Rb3Ag3P2 [R-3m] | r2SCAN+rVV10 | mean phonon frequency ⟨ω⟩ for Rb atoms: 72 cm-1 | mean phonon frequency ⟨ω⟩ for Ag atoms: 95 cm-1 | mean phonon frequency ⟨ω⟩ for P atoms: 235 cm-1
Be2CuScTe4 [I-42m], in the unit cell of Be2CuGaTe4 | TASK | hole effective mass (harmonic mean over directions): 0.844 m_e
cotunnite hafnium dioxide [Pnma], Ru_Hf defect, 1/8 substitution | HSE06 (remark: doubtful) | substitution energy: 9.03 eV
Y3Si6N11 [P4bm], (100) surface, ending in N over Si, from the bulk band edges | HSE06 | CBM depth below vacuum: 1.36 eV